| crystal | symmetry | system | theory | AMSET-predicted Seebeck coefficient α at n_h = 10¹⁹ cm⁻³ and T = 300 K [uV/K] | AMSET power factor S²σ at optimal hole doping at 300 K [μW/(cm K²)] | figure of merit zT at 300 K and optimal hole doping, using an assumed value of κ_l |
|---|---|---|---|---|---|---|
| Li3CuS2 | P-4m2 | temperature: 300, bands: hse06, carriers: holes, doping: 19 | AMSET (r2SCAN's bands fitted to HSE06's, with spin-orbit coupling) | 367 | 19.4 | 0.35 |